Simulation summary

a learned potential, harmonic, at constant volume, on a structure that the potential relaxed and DFT didn't run on Na3GdO3 (#221) finished: constant-volume heat capacity C_V at 298 K (MLIP, harmonic approximation) = 151.2 J/(mol K)
PBEsol+DMFT at 600 K with a fixed double counting run on ZnTi2Se4 (#227), double counting: fixed, kelvin: 600 finished: magnetic-ion character at the poorer band edge in DMFT, set to 0 if gapless or if a wide band determines the gap = 0.0 %, electronic heat capacity coefficient by DMFT = 36.4 mJ/(mol K²)